Computed values

WO3 (space group P21/c) by r2SCAN → isochoric molar heat capacity at 50 K 10.8 J/(mol K), isochoric molar heat capacity at 100 K 30.4 J/(mol K), isochoric molar heat capacity at 200 K 57.6 J/(mol K), isochoric molar heat capacity at 298 K 72.4 J/(mol K), isochoric molar heat capacity at 600 K 90.0 J/(mol K), isochoric molar heat capacity at 1000 K 96.0 J/(mol K); vs observed: WO3 (α): heat capacity 72.8 J/(mol K) (298 K)